Within r²SCAN, RbPt2Se3 (R-3m) is found to have a volume of the conventional unit cell (hexagonal axes) of 977.8 Å³, a number of formula units Z of 6 and a volume per atom of 27.16 Å³.

Within PET-MAD-S 1.6 (machine-learned potential), GaN (R3m) is found to have a cell volume (hexagonal axes, 30 atoms) of 341.2 Å³.

Y2FeCrO6 (P21/c) was studied in r2SCAN+U, where its unit cell volume (Z = 2) equals 222.6 Å³.

Ag2 In8 Sn1 (P-1, #2) was studied in r²SCAN, where its volume of the unit cell (11 atoms) equals 276.2 Å³.

ordered In0.75Ga0.25Se (Cmmm, #65) was studied in r²SCAN, where its unit cell volume equals 390.8 Å³, its number of atoms in the cell equals 16 and its volume per atom equals 24.42 Å³.

Within r²SCAN, Ba10 Bi4 O3 (I4/mmm, #139) is found to have a cell volume V of 1174 Å³ and a number of atoms in the cell of 34.

Within WC, Au3 Zn1 (Pm-3m, #221) is found to have a volume of the conventional unit cell (4 atoms) of 66.29 Å³.

Within r²SCAN, Mg1 O6 V2 (C2/m, #12) is found to have a volume of the conventional unit cell of 202.4 Å³, a number of formula units Z of 2 and a volume per atom of 11.24 Å³.

Nb4 P8 Pd3 (P-4m2, #115) was studied in PET-OMat-S (machine-learned potential), where its cell volume equals 232.0 Å³, its number of atoms in the cell equals 15 and its volume per atom equals 15.47 Å³.

Co1 Fe1 S2 (P-4m2, #115) was studied in DFT-LDA, where its unit-cell volume (Z = 1) equals 59.63 Å³ and its volume per atom equals 14.91 Å³.

Within r2SCANh, Mg1 O2 Ti1 (P6_3/mmc, #194) is found to have a unit cell volume of 74.08 Å³, a number of formula units Z of 2 and a volume per atom of 9.260 Å³.

Ir3 Nb1 Y2 (P6_3/mmc, #194) was studied in r²SCAN, where its unit cell volume (12 atoms) equals 224.8 Å³.